DFT results

Within r2SCAN meta-GGA, Fe<sub>5</sub>Ge (P-3m1, #164) is found to have a shear modulus of 47 GPa and a Young's modulus of 129 GPa.
Ta5Ga2C3 (R-3m) was studied in r2SCAN meta-GGA, where its shear modulus equals 142 GPa, its Young's modulus equals 354 GPa, its Poisson ratio equals 0.24, its density equals 13.3 g/cm³, its hydrostatic bulk modulus equals 230 GPa and its universal anisotropy index equals 0.15.
Cu<sub>2</sub>Pd<sub>2</sub>Mg (C2/m, #12) was studied in r2SCAN meta-GGA, where its shear modulus equals 41.7 GPa, its Young's modulus equals 113 GPa, its Poisson ratio equals 0.36, its density equals 8.69 g/cm³, its hydrostatic bulk modulus equals 134 GPa and its universal anisotropy index equals 2.2.
Within r2SCAN+rVV10, Pb<sub>4</sub>OSe<sub>3</sub> (Pm-3m, #221) is found to have a shear modulus of 30 GPa and a Young's modulus of 76 GPa.
Within r2SCAN meta-GGA, CuPd<sub>8</sub> (I4/mmm, #139) is found to have a shear modulus of 52.3 GPa, a Young's modulus of 143 GPa, a Poisson ratio of 0.37, a density of 11.6 g/cm³, a hydrostatic bulk modulus of 177 GPa and a universal anisotropy index of 1.4.
Within r2SCAN meta-GGA, InPt<sub>4</sub>P (P4/mmm, #123) is found to have a shear modulus of 50.3 GPa, a Young's modulus of 138 GPa, a Poisson ratio of 0.37, a density of 14.7 g/cm³, a hydrostatic bulk modulus of 177 GPa and a universal anisotropy index of 3.2.
Within r2SCAN meta-GGA, Ga<sub>3</sub>IrBa<sub>4</sub> (Pmm2, #25) is found to have a shear modulus of 10.7 GPa, a Young's modulus of 28.3 GPa, a Poisson ratio of 0.32, a density of 5.90 g/cm³, a hydrostatic bulk modulus of 25.6 GPa and a universal anisotropy index of 2.2.
WTi<sub>3</sub>C<sub>4</sub> (R-3m, #166) was studied in r2SCAN meta-GGA, where its shear modulus equals 216 GPa and its Young's modulus equals 521 GPa.